{"formula": "ZnBe2Se3", "sg": "Cc", "case": "Rh(Zn) defect", "xc": "the study of a defect in HSE06 (with r²SCAN's lattice and size correction)", "donor level below the CBM (HSE06) [eV]": 2.80, "acceptor transition level of the defect above the valence band maximum (HSE06) [eV]": 1.60, "ionisation energy of the defect's deepest level with respect to the nearer band edge (HSE06) [eV]": 1.60}